Calculated properties

We ran r2SCAN on La2Mg4PdRh in Amm2 and found that its ΔHf is -0.5 eV/atom. We ran r2SCAN+U on Fe(SO4)F in P-1 and found that its volume scaling exponent of the magnetic moment is 0.01 and its bulk modulus −V(∂P/∂V) is 51.4 GPa. When LiCuZrSeS2 in Cmcm is calculated with r2SCAN, the size of the Cu NMR quadrupolar coupling CQ is 5.65 MHz, the highest Cu NQR frequency is 2.92 MHz, the principal component of the electric field gradient at the zirconium site is 5.97 ×10²¹ V/m², the asymmetry parameter of the electric field gradient at Zr is 0.08, the size of the Zr NMR quadrupolar coupling CQ is 25.4 MHz and the highest Zr NQR frequency is 7.61 MHz. When nickel(II) sulfide (02-21) [R3m] on top of BST50(110) [I4mm] [perovskite (100)] is calculated with r2SCAN+rVV10 (remark: this method failed a lab check: work of separation), the ideal work of separation (W_sep) is 0.73 J m-2. When BiCa2CdSb (100) in Cmc21 (7.0 Å film) is calculated with PBEsol, the surface ionization potential is 4.1 eV. When O3Rh2 in R-3c is calculated with r2SCAN, the conduction-band effective mass parallel to the ab plane is 2.6 m_e and the electron m* (∥ c) is 1.9 m_e. We ran r2SCAN+U on Mg2NiO3 in C2/m and found that its rms vibrational amplitude of magnesium along a single axis at T = 0 K is 0.047 angstrom, its rms vibrational amplitude of nickel along a single axis at T = 0 K is 0.037 angstrom and its rms vibrational amplitude of oxygen along a single axis at T = 0 K is 0.051 angstrom. When CoInCrS3 in P21/m is calculated with r2SCAN, the rms vibrational amplitude of cobalt along a single axis at T = 0 K is 0.046 angstrom, the rms vibrational amplitude of indium along a single axis at T = 0 K is 0.062 angstrom, the rms vibrational amplitude of chromium along a single axis at T = 0 K is 0.043 angstrom and the rms vibrational amplitude of sulfur along a single axis at T = 0 K is 0.051 angstrom.